First-principles data

Calculations on Sc₂Rh₅Si (Pbam) with r2SCAN meta-GGA yield a magnetic moment per formula unit of 0.00 μB.

With r2SCAN+rVV10, we obtain for Nd₂Se₂S (Pnma) (remark: 4f moments left out) a magnetic moment per formula unit of 0.00 μB.

Calculations on Y6Cu3I25 (Cm) with r2SCAN+rVV10 yield a magnetic moment per formula unit of 0.00 μB.

With DFT-LDA, we obtain for FeSb (Cmcm) a magnetic moment per formula unit of 0.00 μB.

Calculations on MnPtRh₂O₆ (R3) with r2SCAN+U yield a magnetic moment per formula unit of 0.00 μB.

With vdW-DF-cx, we obtain for Mn₂FeGe (P4/mmm) (remark: other calculations of this phase find no net moment) a magnetic moment per formula unit of 5.82 μB.

With r2SCAN+rVV10, we obtain for La2BiO2 (I4/mmm) a magnetic moment per formula unit of 0.00 μB.

With LDA+U, we obtain for HfVO₄ (P4̄m2) (remark: another spin order may be lower) a magnetic moment per formula unit of 1.00 μB.

With r2SCAN+SOC, we obtain for TaCo₄Ga₃ (I4/mmm) a magnetic moment per formula unit of 2.61 μB.

With rMS-RPBEl, we obtain for Mn₂NbVO₈ (P2/m) (remark: another spin order may be lower) a magnetic moment per formula unit of 7.55 μB.

With DFT (PBE), we obtain for zircon TbVO₄ (remark: other calculations of this phase find no net moment) a magnetic moment per formula unit of 6.0 μB.

Calculations on Cd₃In₂S₆ (R3) with HSEsol yield a magnetic moment per formula unit of 0.00 μB.

With r2SCAN meta-GGA, we obtain for CuCd2AlS4 (I-4) a magnetic moment per formula unit of 0.00 μB.

With r2SCAN meta-GGA, we obtain for CrFeCoSi (F4̄3m) a magnetic moment per formula unit of 3.0 μB.

Calculations on CoIr (P4/mmm) with r2SCAN meta-GGA yield a magnetic moment per formula unit of 0.00 μB.

With r2SCAN meta-GGA, we obtain for LaYCrO₆ (P1̄) a magnetic moment per formula unit of 0.00 μB.

Calculations on Li2BaPbO4 (I-42m) with r2SCAN meta-GGA yield a magnetic moment per formula unit of 0.00 μB.

With r2SCAN+rVV10, we obtain for Y₂NiSb₄ (P4̄m2) a magnetic moment per formula unit of 0.00 μB.

Calculations on CuAlO₂ (P6₃/mmc) with r2SCAN+U yield a magnetic moment per formula unit of 0.00 μB.

Calculations on BiTi₂Ta(PO₄)₆ (R3) with r2SCANh yield a magnetic moment per formula unit of 0.00 μB.

Calculations on double perovskite Cs₂BiCuCl₆ with HSEsol yield a magnetic moment per formula unit of 0.00 μB.

With BEEF-vdW, we obtain for MnRh₅ (Cmmm) a magnetic moment per formula unit of 1.93 μB.

With r2SCAN meta-GGA, we obtain for WFeIr₂ (I4/mmm) a magnetic moment per formula unit of 2.65 μB.

Calculations on Na4Ga3Si3O12Br (P-43n) with r2SCAN meta-GGA yield a magnetic moment per formula unit of 0.00 μB.